First-principles data

Q: What does r2SCAN+U give for Bi3Mn2O7 in Cm, #8?
A: The energy above the convex hull is 61 meV atom⁻¹, the mass density is 8.25 g/cc and the heat of formation with spin-orbit effects included is -1.459 eV atom⁻¹.

Q: What does WC give for Y2TeSe in P4mm (on the lattice of In2TeSe)?
A: The average DOS within approximately ±0.2 eV of the Fermi level is 0.593 states/eV per atom and the ⟨v_F⟩ is 5.120 10⁵ m/s.

Q: What does GLLB-SC give for Na2SrSe2 in P-3m1, #164 (+2% biaxial strain parallel to (11-20), zero out-of-plane strain)?
A: The CBM effective mass is 0.28 mₑ.

Task: estimate the r²SCAN result for Pt5Cu in C2/m, #12.
Answer: D(E_F) 1.13 per eV per atom